DFT results

rock-salt PbPo; r2SCAN + SOC (remark: The undoped crystal's own electrons and holes change the coefficient by 10 μV/K or more up to 10¹⁹ per cm³ at 300 K, up to 10²⁰ at 600 K and up to 10²⁰ at 900 K, and the second set's often at heavier doping and lower temperature too. Those values hang on the overlap, and on giving electrons and holes the same relaxation time. r2SCAN can close a real gap. HSE06 gives these bands no gap); thermoelectric power of the undoped crystal at 300 K with density-of-states scattering: 13 uV/K; thermoelectric power of the undoped crystal at 600 K with density-of-states scattering: -7 uV/K; thermoelectric power of the undoped crystal at 900 K with density-of-states scattering: -15 uV/K
SbAsTe3 in C2/m; HSE06 + SOC; thermoelectric power of the undoped crystal at 300 K with density-of-states scattering: 432 uV/K; thermoelectric power of the undoped crystal at 600 K with density-of-states scattering: 105 uV/K; thermoelectric power of the undoped crystal at 900 K with density-of-states scattering: -15 uV/K